First-principles data

Q: What does r2SCAN give for CaZn(SO4)2 (C2/m)?
A: The energy above the ground-state hull is 16 meV atom⁻¹, the cohesive energy (E_coh) is 4.65 eV per atom and the theoretical density is 3.34 g/cm^3.

Q: What does r2SCAN give for LiCa4Ag3 (Pmm2)?
A: The bare plasma frequency ωpl is 4.17 eV, the rms electron group velocity at EF is 5.59 ×10⁵ m/s, the ρλ is 17.1 ×10⁻¹⁶ Ω m², the smallest intraband plasma frequency is 3.84 eV, the highest plasma frequency ωp in any direction is 4.73 eV and the resistivity scaling figure of merit ρλ for the best axis is 13.8 ×10⁻¹⁶ Ω m².